First-principles data

## Ba2Mn2TiSi2O13P (P-1)
r2SCAN+U shifted to the HSE06 gap results
refractive index at 589 nm (nearly perpendicular to the bc plane): 1.30
refractive index at 589 nm (nearly perpendicular to the ab plane): 1.86
refractive index at 589 nm (at 7° from b): 2.17

## VZr2NaF11 (C2/m)
r2SCAN+U shifted to the HSE06 gap results
refractive index at 589 nm (along c): 1.50
refractive index at 589 nm (along b): 1.54
refractive index at 589 nm (perpendicular to the bc plane): 1.60

## YbCd4O10B3 (Cm)
r2SCAN shifted to the HSE06 gap results
refractive index at 589 nm (at 12° from c): 1.77
refractive index at 589 nm (along b): 1.78
refractive index at 589 nm (at 22° from a): 1.81

## Rb2La2NpS6 (C2/m)
r2SCAN+rVV10 shifted to the HSE06 gap results
refractive index at 589 nm (perpendicular to the ab plane): 2.02
refractive index at 589 nm (along a): 2.21
refractive index at 589 nm (along b): 2.21

## Cu2ZrBr6 (R-3)
r2SCAN+rVV10 shifted to the HSE06 gap results
refractive index at 589 nm (across c): 2.54
refractive index at 589 nm (along c): 2.21

## PbFeGe3O7(OH)2·H2O (P21/m)
r2SCAN+U shifted to the HSE06 gap results
refractive index at 589 nm (at 26° from a): 1.90
refractive index at 589 nm (along b): 1.93
refractive index at 589 nm (at 48° from c): 1.93

## Ba2SiSe2S2 (P21/m)
r2SCAN+rVV10 shifted to the HSE06 gap results
refractive index at 589 nm (along b): 2.29
refractive index at 589 nm (nearly perpendicular to the bc plane): 2.31
refractive index at 589 nm (at 10° from c): 2.38

## Cs4WF10 (I4)
r2SCAN shifted to the HSE06 gap results
refractive index at 589 nm (across c): 1.51
refractive index at 589 nm (along c): 1.50

## C9H10Cl2CuN2 (P-1)
r2SCAN+rVV10 shifted to the HSE06 gap results
refractive index at 589 nm (nearly perpendicular to the ac plane): 1.63
refractive index at 589 nm (at 30° from a): 1.85
refractive index at 589 nm (at 41° from c): 2.02

## Cu2VO7As (Cm)
r2SCAN shifted to the HSE06 gap results
refractive index at 589 nm (at 19° from a): 1.89
refractive index at 589 nm (at 41° from c): 2.11
refractive index at 589 nm (along b): 2.15

## C6H4ClCu2N5 (Cc)
r2SCAN+rVV10 shifted to the HSE06 gap results
refractive index at 589 nm (along b): 1.84
refractive index at 589 nm (nearly perpendicular to the ab plane): 2.15
refractive index at 589 nm (at 6° from a): 2.50

## Cu2YBa2F11 (P32)
r2SCAN shifted to the HSE06 gap results
refractive index at 589 nm (across c): 1.52
refractive index at 589 nm (along c): 1.51

## UCaTlBr6 (P-31c)
r2SCAN+U shifted to the HSE06 gap results
refractive index at 589 nm (across c): 1.90
refractive index at 589 nm (along c): 1.88

## NaPH2 (C2/c)
r2SCAN shifted to the HSE06 gap results
refractive index at 589 nm (at 51° from c): 2.00
refractive index at 589 nm (along b): 2.00
refractive index at 589 nm (at 37° from a): 2.17

## Y3O3S (R-3)
r2SCAN shifted to the HSE06 gap results
refractive index at 589 nm (across c): 3.08
refractive index at 589 nm (along c): 3.10

## PuScCdO6 (P-31c)
r2SCAN shifted to the HSE06 gap results
refractive index at 589 nm (across c): 2.48
refractive index at 589 nm (along c): 2.24

## C18H26Cl2N2 (P-1)
r2SCAN+rVV10 shifted to the HSE06 gap results
refractive index at 589 nm (at 50° from a): 1.57
refractive index at 589 nm (at 42° from a): 1.84
refractive index at 589 nm (at 29° from c): 1.93

## NpK2F8 (I4/mmm)
r2SCAN shifted to the HSE06 gap results
refractive index at 589 nm (across c): 1.53
refractive index at 589 nm (along c): 1.55

## LiMnO5As (P-1)
r2SCAN+U shifted to the HSE06 gap results
refractive index at 589 nm (at 45° from b): 2.16
refractive index at 589 nm (at 25° from a): 2.23
refractive index at 589 nm (at 10° from c): 2.45

## TaFeBa4O8 (Cmmm)
r2SCAN+U shifted to the HSE06 gap results
refractive index at 589 nm (along a): 2.08
refractive index at 589 nm (along b): 2.14
refractive index at 589 nm (along c): 2.08

## C11H9AgCl4N2O2 (P21)
r2SCAN+rVV10 shifted to the HSE06 gap results
refractive index at 589 nm (at 16° from c): 1.76
refractive index at 589 nm (along b): 1.88
refractive index at 589 nm (at 28° from a): 1.99

## TbRbTe2 (R-3m)
r2SCAN+rVV10 shifted to the HSE06 gap results
refractive index at 589 nm (across c): 2.84
refractive index at 589 nm (along c): 2.56

## C20H12F4N2 (P21/c)
r2SCAN+rVV10 shifted to the HSE06 gap results
refractive index at 589 nm (along b): 1.71
refractive index at 589 nm (at 26° from c): 1.90
refractive index at 589 nm (at 20° from a): 2.65

## TlSO2Br (Pmmn)
r2SCAN+rVV10 shifted to the HSE06 gap results
refractive index at 589 nm (along a): 2.93
refractive index at 589 nm (along b): 2.17
refractive index at 589 nm (along c): 2.06